At the r²SCAN shifted to the HSE06 gap + spin-orbit coupling level, Bi3TaO7 (space group P-1) shows a principal refractive index at 589 nm (41° from a) of 2.48, a refractive index at 589 nm at 43° to the c axis of 2.51 and a principal refractive index at 589 nm (27° from b) of 2.53.

According to r²SCAN+rVV10 shifted to the HSE06 gap, GeInTe3 (space group R-3) has a refractive index at 589 nm (E ⊥ c) of 4.51 and a real part of the refractive index for E ∥ c at 589 nm of 3.69.

According to r²SCAN+rVV10 shifted to the HSE06 gap, CuMg3Cl8 (space group C2/m) has a principal refractive index at 589 nm (56° from a) of 1.73, a refractive index at 589 nm at 30° to the c axis of 1.83 and a principal refractive index at 589 nm (22° from b) of 1.86.

At the r²SCAN+U shifted to the HSE06 gap level, FrZnVF6 (space group Imma) shows a refractive index na at 589 nm of 1.55, a refractive index at 589 nm for light polarized along b of 1.53 and a real part of the refractive index for E ∥ c at 589 nm of 1.55.